DFT results

We ran r2SCAN meta-GGA on Ba2LaF8 (Immm, No. 71) and found that its crystallographic density Dx is 5.54 g/cm^3.
When RbAlSe2O8 (P-3m1) (at 8 GPa) is calculated with GGA-PBEsol, the conduction-band effective mass is 0.50 mₑ.
When NiRuP4 (P2/m, No. 10) is calculated with r2SCAN meta-GGA, the interband imaginary permittivity ε″ at 3 eV is 21 and the interband imaginary permittivity ε″ at 5 eV is 13.
When CaBi2O6 (P-31m, No. 162) (-0.5% biaxial strain in the (0001) plane) is calculated with BLYP+D3(BJ) (remark: doubtful: it relaxed to a cell whose proportions differ from the given one's by over 8%), the energy relative to the unstrained structure is 0.438 meV/atom and the half-trace of the in-plane stress tensor (compression negative) is -0.942 GPa.
We ran r2SCAN shifted to the HSE06 gap on NaZn(SO4)F (C2/c, No. 15) and found that its real part of the refractive index at 589 nm with the electric field 8° off the a axis is 1.59, its index of refraction at 589 nm almost perpendicular to the ab-plane is 1.60 and its index of refraction along b at a wavelength of 589 nm is 1.60.
When In substituting for Ag in AgGa2Se4 (P-42m) (1 in 4) is calculated with vdW-DF3-opt2, the mean density of states in a window of roughly ±0.4 eV centred on EF is 0.367 states/eV per atom.
When La3IrAg (P-1, No. 2) is calculated with r2SCAN meta-GGA, the mean atoms-in-molecules (AIM) basin volume for La is 27.2 Å³, the mean atoms-in-molecules (AIM) basin volume for Ir is 31.2 Å³ and the mean atoms-in-molecules (AIM) basin volume for Ag is 35.0 Å³.
We ran r2SCAN shifted to the HSE06 gap on YCuSnSe2S (Cmcm) and found that its na(589 nm) is 3.88, its index of refraction along b at a wavelength of 589 nm is 3.75 and its refractive index nc at 589 nm is 3.70.
When p-type carriers in half-Heusler YPdSb is calculated with HSE06 + SOC, the peak relaxation-time-normalized power factor at 600 K with S at least 100 μV K⁻¹ in absolute value is 11 ×10¹⁰ W/(m K² s) and the peak relaxation-time-normalized power factor at 900 K with S at least 100 μV K⁻¹ in absolute value is 24 ×10¹⁰ W/(m K² s).
We ran r2SCAN+rVV10 on a-Al2O3-TiO2-MgO-SiO2 (molar ratio 29.9:31.2:19.5:19.5) (remark: a learned potential made the glass) and found that its dens. is 3.221 g/cm^3, its tensile modulus is 125.514 GPa, its mean number of nearest neighbours around a cation is 4.706, its mean bond length is 1.857 Å and its formation energy E_f is -3.161 eV/atom.
When C12H8MnN10 (P-1, No. 2) is calculated with r2SCAN+rVV10, the bulk modulus B is 13 GPa.
When a neutral Ta vacancy in Ti2TaRu4Al (R3m) (32-atom cell) is calculated with r2SCAN meta-GGA, the mean density of states in a window of roughly ±0.4 eV centred on EF is 0.471 states/eV per atom.
We ran r2SCAN meta-GGA on a-Al2O3-SiO2 (molar ratio 60:40) (remark: a learned potential made the glass) and found that its static relative permittivity is 7.873.
We ran r2SCAN meta-GGA on BaAlAu2Ga (I-4m2, No. 119) and found that its crystallographic density Dx is 8.970 g/cm^3, its mean NN distance is 2.796 Å, its cell length a is 4.509 Å, its unit-cell edge length c is 11.44 Å and its mean bond length between the Al site and its 4 nearest neighbours is 2.609 Å.
When TlCu4F7 (Immm, No. 71) is calculated with r2SCAN+U, the ħω_p is 1.40 eV, the Fermi-surface rms average of vF is 1.54 ×10⁵ m/s, the figure of merit ρ0λ is 43.9 ×10⁻¹⁶ Ω m², the smallest principal plasma frequency is 0.34 eV, the maximum Drude plasma frequency is 2.33 eV and the ρ0λ along the best axis is 16.0 ×10⁻¹⁶ Ω m².
When Np(SeO3)2 (P2_1/c, No. 14) is calculated with r2SCAN meta-GGA, the effective density of states for holes at T = 300 K is 5e+20 cm⁻³, the energy separation to the next valence band of the same spin is 0.00 eV and the energy separation between the spin-up and spin-down valence-band maxima is 0.93 eV.